Simulation summary

Sn₃TiS₄Te₄ in No. 5, +1.5% (100) biaxial strain by PBEsol → density of states within about 0.4 eV of the Fermi level 0.416 states/eV per atom, energy relative to the unstrained cell 1.100 meV/atom, mean in-plane stress, positive in tension 0.432 GPa